Computed values

Crystal, Symmetry, Functional, Remark, Result
SrMnC2O6, P-31c, r²SCAN+U, -, density 3.58 g/cm³; energy above competing phases 21 meV/atom
GaCu2PtSc4, R-3m, r²SCAN, "metallic, and in good metals electrons carry most of the heat", bulk over shear modulus 2.25; longitudinal sound speed 4.99 km/s; transverse sound speed 2.64 km/s; mean sound speed 2.95 km/s; Debye temperature 337 K; minimum lattice thermal conductivity 0.84 W/(m K)